{"formula": "K2ZrCl4F2", "sg": "C2/m, no. 12", "xc": "r²SCAN+rVV10 shifted to the HSE06 gap", "refractive index at long wavelengths": 1.68, "electronic permittivity": 2.82, "refractive index at 589 nm": 1.71, "birefringence at long wavelengths": 0.097, "birefringence at 589 nm": 0.112, "Abbe number": 36}
{"formula": "C15H16N2", "sg": "P-1", "xc": "r²SCAN+rVV10 shifted to the HSE06 gap", "refractive index at long wavelengths": 1.83, "electronic permittivity": 3.34, "refractive index at 589 nm": 1.90, "birefringence at long wavelengths": 0.444, "birefringence at 589 nm": 0.538, "Abbe number": 15}